Formula & Symmetry & Case & Functional & Result \\
\hline
CsGaS3 & P21/c & - & r2SCAN+rVV10 & nearest neighbours (S–S) 2.10 Å; nearest neighbours (Ga–S) 2.25 Å; nearest neighbours (Cs–S) 3.55 Å \\
BaSrCu2Se2F2 & P4mm & selenium vacancy defect (VSe), position 1a, x/a = 0, y/b = 0, z/c = 0.5 & r2SCAN with HSE06 band edges & unpaired electrons (charge +2) 0.00; unpaired electrons (charge 0) 0.00; unpaired electrons (charge -1) 1; unpaired electrons (charge -2) 0.00 \\